First-principles data

At the r²SCAN level, wurtzite BeO [P63mc] (-1% uniaxial strain along [1-100]) shows a minimum optical phonon frequency ω_min at the Γ point (imaginary modes negative) of 337.5 cm⁻¹, an average ε∞ of 2.947 and an isotropically averaged refractive index n(λ → ∞) of 1.717. When unstrained BeO (alpha, P63mc) is measured, the electronic permittivity is 3 (300 K, approximate). When unstrained BeO (hexagonal, P63mc) is measured, the refractive index is 1.72 (at 589 nm).

At the r²SCAN level, Ba3Sb2O7 [I4/mmm] shows an average Ba Bader charge of 1.58 e, an average Sb Bader charge of 2.40 e and an average O Bader charge of -1.36 e.

At the r2SCAN+U level, NaCoRuCl₆ [C2] shows a root mean square displacement (RMSD) of Na along the crystallographic a axis at 298 K of 0.160 Å, an rms displacement of Na along the b axis at 298 K of 0.157 Å, an rms displacement of Na along c at 298 K of 0.155 Å, a root mean square displacement (RMSD) of Co along the crystallographic a axis at 298 K of 0.121 Å, an rms displacement of Co along the b axis at 298 K of 0.108 Å and an rms displacement of Co along c at 298 K of 0.141 Å.

At the r²SCAN level, HfCu₅Au₆ [Immm] shows a product of resistivity and electron mean free path along the least favourable axis of 25.9 ×10⁻¹⁶ Ω m².